Computed values

Mg4 Se3 Te1 (Cm, No. 8), uniaxially strained by +1% along [010] / PBEsol / lowest optical phonon frequency at Γ (imaginary shown as negative) 45.80 1/cm / mean high-frequency relative permittivity 5.010 / orientationally averaged refractive index in the long-wavelength limit 2.238
Cu1 Ga1 Mg4 (I422, No. 97), under biaxial strain of +3% in the (100) plane / PBEsol / lowest optical phonon frequency at Γ (imaginary shown as negative) 100.2 1/cm
beta-MoGe2, uniaxially strained by +1.6% along [001] / HSE06 / lowest optical phonon frequency at Γ (imaginary shown as negative) 191.0 1/cm
Hf2PtS5Se (P3m1), +2% uniaxial strain along [1-100], other dimensions held / rVV10 / lowest optical phonon frequency at Γ (imaginary shown as negative) 19.63 1/cm